First-principles data

Formula	Theory	Remark	Result
CuPd(110) on GeO2(100) (rutile structure)	r2SCAN+rVV10	this method failed a lab check: a work of adhesion's change between two substrates	work of separation 0.75 J/m²; work of adhesion (at most twice the metal's surface energy) 0.75 J/m²; contact angle 128 degrees
P63/mmc PtSn(10-10) on 4H SiC(11-20)	r2SCAN+rVV10	this method failed a lab check: work of separation	work of separation 1.91 J/m²